We ran LAK on Mg<sub>3</sub>Li<sub>5</sub> (space group Cmmm) (remark: doubtful: the cell and its end members may not have kept one structure) and found that its mixing enthalpy (reference states: Mg and Li, both in space group P63/mmc) is -27.03 meV atom⁻¹.